Simulation summary

Q: What does TM give for TiCoGe [P6$_3$/mmc]?
A: The volume of the unit cell (6 atoms) is 78.67 Å³ and the volume per atom is 13.11 Å³.

Task: estimate the WC result for Cd$_3$HgS$_4$ [Pm-3m].
Answer: conventional cell volume 158.9 Å³ and number of formula units Z 1